Simulation summary

r²SCAN predicts that Na3PaSn2S6 [C2/m] (remark: without LO-TO splitting) has a maximum zone-center phonon frequency (no LO-TO splitting) of 320 cm⁻¹.
r²SCAN predicts that Zr3Mg [Pmmm] (remark: without LO-TO splitting) has a maximum zone-center phonon frequency (no LO-TO splitting) of 246 cm⁻¹.
GGA-PBEsol predicts that Zr3InN [Pm-3m] (remark: without LO-TO splitting) has a maximum zone-center phonon frequency (no LO-TO splitting) of 519 cm⁻¹.
MACE-MPA-0 (machine-learned potential) gives Mg2Y3Sc [P4/mmm] (remark: without LO-TO splitting) a maximum zone-center phonon frequency (no LO-TO splitting) of 209 cm⁻¹.
r²SCAN gives Cu2BeSiSe4 [I-42m] (remark: without LO-TO splitting) a maximum zone-center phonon frequency (no LO-TO splitting) of 506 cm⁻¹.
r²SCAN+D3(BJ) gives HfSnSe4 [P-3m1] (remark: without LO-TO splitting) a maximum zone-center phonon frequency (no LO-TO splitting) of 263 cm⁻¹.
r²SCAN+rVV10 predicts that BaSrVS4 [P21/m] (remark: without LO-TO splitting) has a maximum zone-center phonon frequency (no LO-TO splitting) of 478 cm⁻¹.
PET-OMat-S+D3(BJ) (machine-learned potential) predicts that HfSnPtSe6 [R3] (-2.4% biaxial strain in the (0001) plane) (remark: without LO-TO splitting) has a maximum zone-center phonon frequency (no LO-TO splitting) of 233 cm⁻¹.